First-principles data

Ir2TeI4 [P-1, #2] by r2SCAN+D3 => volume of the unit cell 433.4 Å³, number of atoms in the cell 14